First-principles data

According to DFT-r2SCAN, BeCdGe$_{2}$P$_{4}$ (space group #82) has a total spin moment of 0.00 μB/formula unit.

According to DFT-r2SCAN, Cr$_{4}$InNaS$_{8}$ (space group #216) has a total spin moment of 12.00 μB/formula unit.

According to DFT-r2SCAN, KCN (space group P4/mmm) has a magnetic moment of 0.00 μB/formula unit.

At the r²SCAN+rVV10 level, Ba$_{3}$FeN$_{3}$ (space group #176) shows a magnetic moment per formula unit of 0.00 μB.